Crystal  Symmetry  Theory  Theoretical least direct gap with spin-orbit coupling [eV]
triclinic HI$_{6}$Ta  P$\bar{1}$  r2SCAN+rVV10  0.73